Simulation summary

With rev-vdW-DF2, we obtain for hexagonal Ga2TeS (#186) a cell volume V of 210.1 Å³, a number of formula units Z of 2 and a volume per atom of 26.26 Å³.
Calculations on tetragonal Fe2Ni9Pb (#123) with hybrid DFT (HSE06) yield a volume of the conventional unit cell of 144.4 Å³, a number of formula units Z of 1 and a volume per atom of 12.03 Å³.
With DFT (PBEsol), we obtain for CNb2 (P-3m1) a volume of the unit cell of 41.38 Å³ and a number of atoms in the cell of 3.
Calculations on TaRhCu2 (I-4m2) with DFT (r2SCAN) yield a conventional cell volume (8 atoms) of 108.4 Å³.
Calculations on Tb2Ni6ZnAl8Si (Cmmm) with DFT (r2SCAN) yield a unit-cell volume of 536.0 Å³ and a number of atoms in the cell of 36.
With r2SCAN+rVV10, we obtain for orthorhombic Li4CdP2 (#25) a unit-cell volume (Z = 1) of 109.3 Å³.
With DFT (r2SCAN), we obtain for HfZrO4 (Pban) a unit cell volume of 133.4 Å³ and a number of atoms in the cell of 12.
With r2SCAN+U+rVV10, we obtain for K3Fe5F15 (Pbam) a cell volume V of 635.3 Å³ and a number of atoms in the cell of 46.